{"formula": "LiMnFeO3", "sg": "Cm", "xc": "r2SCAN+U", "stabilisation energy of the lowest-energy order found (collinear or non-collinear) with respect to the candidate's own magnetic order [meV per magnetic atom]": 10.5, "energy lowering due to spin noncollinearity with the structure frozen [meV per magnetic atom]": 8.4, "angle between the nearest non-collinear spins [deg]": 103, "energy lowering from the most stable collinear to a non-collinear spin structure [meV per magnetic atom]": 10.5, "energy gain of noncoplanar order over the lowest coplanar or collinear state [meV per magnetic atom]": 0.0, "EFM − E_min (minimum over collinear and non-collinear orders) [meV per magnetic atom]": 257}